Within DFT (r2SCAN), Ir12Si7Sr2 [P-6, #174] is found to have a ρ × λ (worst axis) of 75.1 ×10⁻¹⁶ Ω m².